Task: estimate the PBEsol+DMFT at 600 K with a fixed double counting result for Co$_{2}$N (Cmmm, No. 65) (double counting: fixed, bands: pbesol, kelvin: 600).
Answer: smaller of the magnetic-ion shares of the valence and conduction band edge states in DMFT, taken as 0 when no gap exists or a wide band sets it 0.00 %

Task: estimate the PBEsol+DMFT at 600 K with a fixed double counting result for Pd2MnIn (Fm-3m) (double counting: fixed, kelvin: 600).
Answer: smaller of the magnetic-ion shares of the valence and conduction band edge states in DMFT, taken as 0 when no gap exists or a wide band sets it 0.00 %

Q: What does PBEsol+DMFT at 600 K with a fixed double counting give for VMn2NiAs2 (Pmc21)?
A: The smaller of the magnetic-ion shares of the valence and conduction band edge states in DMFT, taken as 0 when no gap exists or a wide band sets it is 0.00 %.

Task: estimate the PBEsol+DMFT at 600 K result for Ca$_{2}$Ni$_{2}$O$_{5}$ (Pbam, No. 55).
Answer: smaller of the magnetic-ion shares of the valence and conduction band edge states in DMFT, taken as 0 when no gap exists or a wide band sets it 0.00 %

Task: estimate the r²SCAN+DMFT at 600 K with a fixed double counting result for FeNbTe$_{2}$ (P2$_{1}$/c, No. 14).
Answer: smaller of the magnetic-ion shares of the valence and conduction band edge states in DMFT, taken as 0 when no gap exists or a wide band sets it 0.00 %

Task: estimate the PBEsol+DMFT at 600 K with a fixed double counting result for MnHfN (P2$_{1}$/m, No. 11) (double counting: fixed, bands: pbesol, kelvin: 600).
Answer: smaller of the magnetic-ion shares of the valence and conduction band edge states in DMFT, taken as 0 when no gap exists or a wide band sets it 0.00 %

Task: estimate the PBEsol+DMFT at 600 K result for Ba3CaRu2O9 (P63/mmc) (double counting: following, bands: pbesol, kelvin: 600).
Answer: smaller of the magnetic-ion shares of the valence and conduction band edge states in DMFT, taken as 0 when no gap exists or a wide band sets it 48 %

Q: What does PBEsol+DMFT at 600 K with a fixed double counting give for Na$_{3}$Sr$_{5}$Nb$_{4}$V$_{4}$O$_{24}$ (C2, No. 5) (double counting: fixed, bands: pbesol, kelvin: 600)?
A: The smaller of the magnetic-ion shares of the valence and conduction band edge states in DMFT, taken as 0 when no gap exists or a wide band sets it is 0.00 %.